Computed values

When triclinic MnTa2S6 in P-1, No. 2 is calculated with r²SCAN+U+rVV10 and HSE06, the static dielectric constant is 40.
When rhombohedral Sc8As3SeS4 in R-3m, No. 166 is calculated with r²SCAN, the mean Bader charge (Sc) is 1.65 e, the mean Bader charge (As) is -1.79 e, the mean Bader charge (Se) is -1.44 e and the mean Bader charge (S) is -1.59 e.
When p-type conduction in orthorhombic Ba2LaSnS5 in Cmc2_1, No. 36 is calculated with HSE06 + spin-orbit coupling, the Seebeck coefficient at 300 K (doping 1e+18 per cm³) is 4 μV/K, the Seebeck coefficient at 300 K (doping 1e+19 per cm³) is 4 μV/K, the Seebeck coefficient at 300 K (doping 1e+20 per cm³) is 0 μV/K and the Seebeck coefficient at 300 K (doping 1e+21 per cm³) is -2 μV/K.
When Cu incorporated on the Ca sublattice in orthorhombic CaTeO4 in Pbcn, No. 60 (substituted fraction x = 1/8) is calculated with r²SCAN, the net spin moment of the cell is 1 μB and the largest spin moment on one atom is 0.710 μB.
We ran r²SCAN + spin-orbit coupling on conduction electrons in orthorhombic K2PdS2 in Immm, No. 71 (remark: The undoped crystal's own electrons and holes change the coefficient by 10 μV/K or more up to 10¹⁸ per cm³ at 900 K, and the second set's often at heavier doping and lower temperature too. Those values hang on the gap, and on giving electrons and holes the same relaxation time. r2SCAN usually makes a gap too narrow. HSE06 gives these bands a gap of 2.24 eV) and found that its Seebeck coefficient at 300 K (doping 1e+18 per cm³) is -638 μV/K, its Seebeck coefficient at 300 K (doping 1e+19 per cm³) is -439 μV/K, its Seebeck coefficient at 300 K (doping 1e+20 per cm³) is -243 μV/K and its Seebeck coefficient at 300 K (doping 1e+21 per cm³) is -66 μV/K.
When AmVSiO5 in P-1 is calculated with r²SCAN+U shifted to the HSE06 gap, the refractive index at 589 nm (at 53° from b) is 2.05, the refractive index at 589 nm (at 3° from c) is 3.11 and the refractive index at 589 nm (at 34° from a) is 4.81.
When conduction electrons in irarsite (IrAsS) in P2_13, No. 198 is calculated with r²SCAN + spin-orbit coupling, the Seebeck coefficient at 600 K (doping 1e+18 per cm³) is -573 μV/K, the Seebeck coefficient at 600 K (doping 1e+19 per cm³) is -378 μV/K, the Seebeck coefficient at 600 K (doping 1e+20 per cm³) is -212 μV/K and the Seebeck coefficient at 600 K (doping 1e+21 per cm³) is -154 μV/K.
We ran HSE on rhombohedral MgHfO3 in R3c, No. 161 and found that its magnetic moment is 0.0 μB/atom.
When orthorhombic GeSi3O8 in Cmmm, No. 65 is calculated with evGW0@r²SCAN, the theoretical band gap is 7.4 eV.
When tetragonal Ag2ZnAl in P4/mmm, No. 123 is calculated with r²SCAN, the field gradient Vzz (Ag) is 0.37 ×10²¹ V/m², the field gradient's asymmetry (Ag) is 0.09, the field gradient Vzz (Zn) is -0.48 ×10²¹ V/m², the field gradient's asymmetry (Zn) is 0.00, the quadrupole coupling size (Zn) is 1.43 MHz and the highest NQR line (Zn) is 0.428 MHz.
We ran r²SCAN+rVV10 on a-Zr–Ta–O (18.7 at.% Zr, 12.5 at.% Ta and 68.8 at.% O) (remark: a learned potential made the glass; this method failed its lab check; its conductivities tend to be low) and found that its Allen-Feldman thermal conductivity (100 K) is 0.426 W/(m K), its Allen-Feldman thermal conductivity (150 K) is 0.601 W/(m K), its Allen-Feldman thermal conductivity (200 K) is 0.730 W/(m K), its Allen-Feldman thermal conductivity (250 K) is 0.823 W/(m K), its Allen-Feldman thermal conductivity (400 K) is 0.973 W/(m K) and its Allen-Feldman thermal conductivity (500 K) is 1.02 W/(m K).
We ran r²SCAN+rVV10 on a CuPd (110)/MoN (10−11) stack and found that its work of separation is 3.11 J/m², its work of adhesion (at most twice the metal's surface energy) is 3.11 J/m², its contact angle is 54 degrees and its spacing is 1.90 Å.
We ran N12 on hexagonal Ru9Al in P-6m2, No. 187 and found that its density of states within about 0.2 eV of the Fermi level is 0.816 states/eV per atom.
We ran r²SCAN on Ca2Ir3PdGa4 in P-4m2 and found that its shear modulus is 33.1 GPa, its Young's modulus is 91.4 GPa, its Poisson ratio is 0.38, its density is 9.50 g/cm³, its hydrostatic bulk modulus is 124 GPa and its universal anisotropy index is 0.24.
When the SiGe (110)/K interface is calculated with r²SCAN, the interface energy is 0.314 J/m².
We ran r²SCAN+U on triclinic AgCu(SeO4)2 in P-1, No. 2 and found that its site moments (Ag) is 0.49 μB and its site moments (Cu) is -0.74 μB.
We ran HSE on orthorhombic NpO2(IO3) in Pna2_1, No. 33 and found that its theoretical least direct gap is 3.96 eV.
When monoclinic Cs2(SH)I in P2_1/m, No. 11 is calculated with r²SCAN+rVV10 shifted to the HSE06 gap, the refractive index at 589 nm (nearly perpendicular to the bc plane) is 1.85, the refractive index at 589 nm (along b) is 1.85 and the refractive index at 589 nm (at 4° from c) is 1.88.
When Sn on Hf's site next to interstitial Li in monoclinic HfO2 in P21/c is calculated with HSE, the binding energy (positive if they attract) (Fermi level at the host's own trapped hole's level) is 0.16 eV, the binding energy (positive if they attract) (Fermi level at mid-gap) is 0.21 eV and the binding energy (positive if they attract) (between neutral defects) is 1.10 eV.
When electrons in RbCdAuS2 in Pcca is calculated with HSE06 + spin-orbit coupling, the Seebeck coefficient at 900 K (doping 1e+18 per cm³) is -592 μV/K, the Seebeck coefficient at 900 K (doping 1e+19 per cm³) is -395 μV/K, the Seebeck coefficient at 900 K (doping 1e+20 per cm³) is -209 μV/K and the Seebeck coefficient at 900 K (doping 1e+21 per cm³) is -74 μV/K.
We ran r²SCAN+rVV10 on cubic ZrRuSe in F-43m, No. 216 and found that its shear modulus is 56 GPa and its Young's modulus is 150 GPa.
We ran r²SCAN on orthorhombic MgMnZrS4 in Imma, No. 74 and found that its energy above hull is 45 meV/atom, its cohesive energy is 4.73 eV/atom and its density is 3.29 g/cm³.
When orthorhombic Ag2CdGeS2Te2 in Fmm2, No. 42 is calculated with GGA-PBEsol, the density of states within about 0.2 eV of the Fermi level is 0.074 states/eV per atom, the shear modulus (Hill average) is 14.08 GPa, the Young's modulus (Hill average) is 38.83 GPa, the Poisson's ratio (Hill average) is 0.379, the longitudinal speed of sound in a polycrystal is 3.577 km/s and the transverse speed of sound in a polycrystal is 1.578 km/s.
We ran HSEsol on the tetragonal V3Rh2Pt(110) surface in P4/mmm, No. 123 (film 3.8 angstroms in thickness) and found that its theoretical band gap is 0.0 eV.